First-principles data

Within MACE-MPA-0+D3(BJ) (machine-learned potential), CuMn$_2$InS$_4$ (copper manganese indium sulfide) (I$\bar{4}$2m) is found to have a unit-cell volume (16 atoms) of 335.2 Å³ and a volume per atom of 20.95 Å³.

Within HSE, La$_3$P$_2$N (Pnma) is found to have a unit-cell volume (24 atoms) of 620.6 Å³ and a volume per atom of 25.86 Å³.

Rb$_2$NpI$_2$Br$_4$ (I4/mmm) was studied in r²SCAN+U, where its unit-cell volume (18 atoms) equals 729.5 Å³.

Within HSE, ScGaAl$_2$N$_4$ (scandium gallium aluminum nitride) (Cmc2$_1$) is found to have a unit-cell volume (32 atoms) of 369.0 Å³ and a volume per atom of 11.53 Å³.

Cd$_6$S$_3$Se$_2$Te (P2/m) was studied in GGA-PBEsol, where its unit-cell volume (Z = 1) equals 267.6 Å³.

Within r²SCAN, Ba23PbSb8(BO3)8 (P3m1) is found to have a unit-cell volume of 1580 Å³, a number of formula units Z of 1 and a volume per atom of 24.69 Å³.

Within r²SCAN, LiSiBO$_4$ (C222$_1$) is found to have a unit-cell volume (56 atoms) of 528.6 Å³.

Mg7Bi5 (R3m) was studied in r²SCAN+rVV10, where its unit-cell volume (hexagonal axes) equals 1045 Å³ and its number of atoms in the cell equals 36.

Nb$_2$RhCo$_3$ intermetallic (R$\bar{3}$m) was studied in MACE-MPA-0 (machine-learned potential), where its unit-cell volume (hexagonal axes) equals 242.2 Å³ and its number of atoms in the cell equals 18.

W$_2$Ru$_4$IrPt intermetallic (P1) was studied in GGA-PBEsol, where its unit-cell volume (24 atoms) equals 337.5 Å³.

RbScZnBr$_6$ (rubidium scandium zinc bromide) (P312) was studied in r²SCAN, where its unit-cell volume equals 312.0 Å³ and its number of formula units Z equals 1.

Within r²SCAN+rVV10, BaIn$_2$O$_4$ (barium indium oxide) (Pnma) is found to have a unit-cell volume (28 atoms) of 394.2 Å³.

NaTlO$_2$ (sodium thallium oxide) (R$\bar{3}$m) was studied in revPBE+D3(BJ), where its unit-cell volume (hexagonal axes) equals 163.3 Å³ and its number of formula units Z equals 3.

Within GGA-PBEsol, LaSeCl (Pnma) is found to have a unit-cell volume of 291.3 Å³ and a number of atoms in the cell of 12.

Within GGA-PBEsol, SnSi4O9 (C2) is found to have a unit-cell volume (Z = 2) of 311.3 Å³.

Within PET-OMAD-S (machine-learned potential), In$_3$AlN$_2$Sb$_2$ (Pmm2) is found to have a unit-cell volume of 175.5 Å³, a number of atoms in the cell of 8 and a volume per atom of 21.93 Å³.